DFT results

Task: estimate the r2SCAN meta-GGA result for La4CuAu in Pnma.
Answer: La 5d contribution to N(E_F) in states per eV per La atom 1.11, La 4f contribution to N(E_F) in states per eV per La atom 0.12, Cu 3d contribution to N(E_F) in states per eV per Cu atom 0.093 and Au 5d contribution to N(E_F) in states per eV per Au atom 0.081

Task: estimate the r2SCAN meta-GGA result for Sc6MgAl in P4/mmm.
Answer: Sc 3d contribution to N(E_F) in states per eV per Sc atom 1.14 and Al 3p contribution to N(E_F) in states per eV per Al atom 0.19

Task: estimate the r2SCAN meta-GGA result for Fe5Pt6Cu in Cmmm.
Answer: Fe 3d contribution to N(E_F) in states per eV per Fe atom 0.58, Pt 5d contribution to N(E_F) in states per eV per Pt atom 0.20 and Cu 3d contribution to N(E_F) in states per eV per Cu atom 0.16

Task: estimate the r2SCAN meta-GGA result for La3MgCo in Pm-3m.
Answer: La 5d contribution to N(E_F) in states per eV per La atom 1.35, La 4f contribution to N(E_F) in states per eV per La atom 0.15 and Co 3d contribution to N(E_F) in states per eV per Co atom 0.30

Task: estimate the r2SCAN meta-GGA result for ZrNi4Zn8 in I4/mmm.
Answer: Zr 4d contribution to N(E_F) in states per eV per Zr atom 1.87, Ni 3d contribution to N(E_F) in states per eV per Ni atom 0.62 and Zn 3d contribution to N(E_F) in states per eV per Zn atom 0.014

Task: estimate the r2SCAN meta-GGA result for V6CrNi in Cmmm.
Answer: V 3d contribution to N(E_F) in states per eV per V atom 0.81, Cr 3d contribution to N(E_F) in states per eV per Cr atom 0.62 and Ni 3d contribution to N(E_F) in states per eV per Ni atom 0.71

Q: What does r²SCAN+rVV10 give for Ba6Pd2TlBr3 in C2/m?
A: The Ba 5d contribution to N(E_F) in states per eV per Ba atom is 0.58, the Pd 4d contribution to N(E_F) in states per eV per Pd atom is 0.026, the Tl 6s contribution to N(E_F) in states per eV per Tl atom is 0.012, the Tl 6p contribution to N(E_F) in states per eV per Tl atom is 0.98 and the Br 4p contribution to N(E_F) in states per eV per Br atom is 0.034.

Task: estimate the r2SCAN meta-GGA result for ScGa5 in Cmmm.
Answer: Sc 3d contribution to N(E_F) in states per eV per Sc atom 0.73, Ga 4s contribution to N(E_F) in states per eV per Ga atom 0.11 and Ga 4p contribution to N(E_F) in states per eV per Ga atom 0.29

Q: What does r²SCAN+rVV10 give for AuCr2Te4 in Fd-3m?
A: The Au 5d contribution to N(E_F) in states per eV per Au atom is 0.18, the Cr 3d contribution to N(E_F) in states per eV per Cr atom is 0.18, the Te 5s contribution to N(E_F) in states per eV per Te atom is 0.005 and the Te 5p contribution to N(E_F) in states per eV per Te atom is 0.42.

Q: What does r2SCAN meta-GGA give for Li2ScNpS4 in P2/m?
A: The Sc 3d contribution to N(E_F) in states per eV per Sc atom is 0.024, the Np 6d contribution to N(E_F) in states per eV per Np atom is 0.016, the Np 5f contribution to N(E_F) in states per eV per Np atom is 0.13 and the S 3p contribution to N(E_F) in states per eV per S atom is 0.008.

Task: estimate the r2SCAN meta-GGA result for Pr2Mn3Cu9As7 in P-6.
Answer: Pr 5d contribution to N(E_F) in states per eV per Pr atom 0.17, Mn 3d contribution to N(E_F) in states per eV per Mn atom 0.11, Cu 3d contribution to N(E_F) in states per eV per Cu atom 0.032, As 4s contribution to N(E_F) in states per eV per As atom 0.005 and As 4p contribution to N(E_F) in states per eV per As atom 0.083

Task: estimate the r2SCAN meta-GGA result for Zr2Ni7 in C2/m.
Answer: Zr 4d contribution to N(E_F) in states per eV per Zr atom 0.64 and Ni 3d contribution to N(E_F) in states per eV per Ni atom 0.71

Q: What does r2SCAN meta-GGA give for Nd2Co3Al9 in Cmcm?
A: The Nd 5d contribution to N(E_F) in states per eV per Nd atom is 0.66, the Co 3d contribution to N(E_F) in states per eV per Co atom is 0.80 and the Al 3p contribution to N(E_F) in states per eV per Al atom is 0.22.

Task: estimate the r2SCAN meta-GGA result for SmCd2 in P6/mmm.
Answer: Sm 5d contribution to N(E_F) in states per eV per Sm atom 1.35 and Cd 4d contribution to N(E_F) in states per eV per Cd atom 0.014

Q: What does r2SCAN meta-GGA give for Pt13Ag3 in Amm2?
A: The Pt 5d contribution to N(E_F) in states per eV per Pt atom is 1.43 and the Ag 4d contribution to N(E_F) in states per eV per Ag atom is 0.16.

Q: What does r2SCAN meta-GGA give for Ba5In6 in P-6m2?
A: The Ba 5d contribution to N(E_F) in states per eV per Ba atom is 0.52, the In 5s contribution to N(E_F) in states per eV per In atom is 0.031 and the In 5p contribution to N(E_F) in states per eV per In atom is 0.52.